Calculated properties

GGA-PBEsol gives trigonal ZrTa₂C₃ [P3̄m1] a volume of the conventional unit cell of 137.9 Å³ and a number of atoms in the cell of 12. LDA gives Ag [Fm-3m] a volume of the conventional unit cell (4 atoms) of 65.23 Å³. r²SCAN+rVV10 predicts that CaMnO3 [Pm-3m] has a cell volume of 51.15 Å³, a number of atoms in the cell of 5 and a volume per atom of 10.23 Å³. MACE-MPA-0 (machine-learned potential) gives trigonal Au₃AgIn [P3m1] a unit-cell volume of 106.5 Å³ and a number of formula units Z of 1. PET-MAD-S 1.6 (machine-learned potential) gives Au5Zn3 [P4/mmm] a unit cell volume (8 atoms) of 129.9 Å³. r²SCAN predicts that rhombohedral CaScTe₂ [R3̄m] has a cell volume (hexagonal axes, Z = 3) of 341.6 Å³ and a volume per atom of 28.47 Å³. MACE-MPA-0+D3(BJ) (machine-learned potential) predicts that Ga2Ge4O11 [P-1] has a cell volume V of 251.2 Å³ and a number of atoms in the cell of 17. GGA-PBEsol predicts that orthorhombic ordered Sn₀.₅Ge₀.₅ [Pmm2] has a volume of the unit cell of 229.1 Å³, a number of atoms in the cell of 8 and a volume per atom of 28.64 Å³.